Simulation summary

NaCaVF$_6$ in P4$_2$nm, V 2p3/2 XPS peak / HSE06 / binding energy with respect to the top of the valence band 511.68 eV